crystal; space group; case; method; remark; result
FeSi4P4; P1; P vacancy, site 1a at 0.76 0.64 0.56; r²SCAN with HSE06 band edges; further charges may be stable; "zero-phonon energy for hole capture at a centre of charge 0 1.29 eV; reorganization energy for hole capture by the q = 0 defect 0.21 eV; avg. phonon energy (h⁺ capture at q = 0) 34 meV; HR factor S, lower limit (h⁺ capture, charge state 0) 6.1; classical barrier ΔEb for non-radiative hole capture in the 0 charge state 1.42 eV; peak emission energy Eem for hole capture at charge 0 (if radiative) 1.08 eV"
Mg₂SiO₄; Cmc2₁, No. 36; lithium-for-magnesium substitution (Li_Mg), crystallographic site 4a located at 0, 0.36, 0.17; r²SCAN with HSE06 band edges; further charges may be stable; "no-phonon line energy for electron trapping by the defect in charge state 0 5.24 eV; lattice relaxation energy for electron capture by the 0 charge state 1.59 eV; average phonon energy for electron capture in charge state 0 75 meV; lower bound on the HR factor for electron capture at charge 0 21.3; classical electron capture barrier for charge state 0 2.11 eV; PL peak position for radiative electron capture by the 0 charge state 3.66 eV"
gamma-TeO₂; -; copper interstitial defect (Cuᵢ); r²SCAN with HSE06 band edges; -; "no-phonon line energy for electron trapping by the defect in charge state +2 2.72 eV; lattice relaxation energy for electron capture by the +2 charge state 1.13 eV; PL peak position for radiative electron capture by the +2 charge state 1.59 eV; emission bandwidth at 300 K for electron capture by a center of charge +2 0.62 eV"
InZnAgTe₃; Cm, No. 8; fluorine-for-tellurium substitution (F_Te), crystallographic site 2a located at 0.49, 0, 0.25; r²SCAN+rVV10 with HSE06 band edges; -; "no-phonon line energy for electron trapping by the defect in charge state 0 0.73 eV; lattice relaxation energy for electron capture by the 0 charge state 0.91 eV; average phonon energy for electron capture in charge state 0 18 meV; classical electron capture barrier for charge state 0 0.01 eV"